DFT results

With DFT (PBE), we obtain for orthorhombic BaVS3 (barium vanadium sulfide) [Cmc21, orthorhombic] a cell volume V (Z = 4) of 445.8 Å³ and a volume per atom of 22.29 Å³.
Calculations on LaRh3Zn2 [P6/mmm] with r2SCAN meta-GGA yield a cell volume V (6 atoms) of 103.3 Å³ and a volume per atom of 17.22 Å³.
Calculations on MoTaN [P4/nmm] with HSE06 hybrid DFT yield a cell volume V of 75.09 Å³ and a number of formula units Z of 2.
With PET-MAD-S 1.6 (machine-learned potential), we obtain for Lu2GeMoO8 [I-4] a cell volume V (Z = 2) of 274.8 Å³.
Calculations on Cu2In [R3m] with BEEF-vdW yield a cell volume V (hexagonal axes) of 151.5 Å³ and a number of atoms in the cell of 9.
Calculations on tetragonal Ti5NbRh2 [P-4m2, tetragonal] with DFT (PBEsol) yield a cell volume V of 123.7 Å³ and a number of formula units Z of 1.
With SevenNet-l3i5 (machine-learned potential), we obtain for tetragonal Ca6MgCd3In2 [I4mm, tetragonal] a cell volume V (24 atoms) of 698.0 Å³ and a volume per atom of 29.08 Å³.
Calculations on orthorhombic Sr7LaSi16 [Cmmm, orthorhombic] with r2SCAN+rVV10 yield a cell volume V (48 atoms) of 1082 Å³.
With rVV10, we obtain for monoclinic C16H8Br2As2O2 [P21/c, monoclinic] (remark: doubtful: the cells may differ in a second way, such as a distortion that only some of them made, so their differences needn't come from the stated change) a cell volume V of 725.8 Å³ and a number of atoms in the cell of 60.
Calculations on tetragonal Rh6AgAuZn4 [I4/mmm, tetragonal] with r2SCAN meta-GGA yield a cell volume V of 338.5 Å³ and a number of atoms in the cell of 24.
With PET-MAD-S 1.6 (machine-learned potential), we obtain for CdHgZn2Se4 [Pm] a cell volume V (8 atoms) of 207.2 Å³.
With PET-OMat-S (machine-learned potential), we obtain for monoclinic MnGe2 [C2/m, monoclinic] a cell volume V of 178.9 Å³, a number of formula units Z of 4 and a volume per atom of 14.91 Å³.